- wurtzite AlN, C_N–B_Al center: HSE06 (remark: B_Al–C_N(+5) has rearranged away from the named sites; B_Al–C_N(+5) may not be converged; C_N(+4) may not be converged) binding energy (positive if they attract) (B_Al(+1) + C_N(+4) → B_Al–C_N(+5)) 2.96 eV
- PuCoPbO₆ (P3̄1c): r2SCAN+U volume 13.9 Å³ per atom
- Ta₂CuO₆ (Immm), W_Ta, substituted fraction x = 1/8: HSE06 calculated widest gap near the Fermi level 2.213 eV, calculated gap between filled and empty levels 0.000 eV, net spin moment of the cell 3 μB, largest spin moment on one atom 0.658 μB; vs observed: undoped Ta2CuO6 (phase not stated): band gap = 2.4 eV
- ordered Mg₀.₅Zn₀.₅Te (Pmn2₁), holes: r2SCAN+SOC highest power factor over relaxation time (300 K) 6.0 ×10¹⁰ W/(m K² s), highest power factor over relaxation time (600 K) 17 ×10¹⁰ W/(m K² s), highest power factor over relaxation time (900 K) 29 ×10¹⁰ W/(m K² s)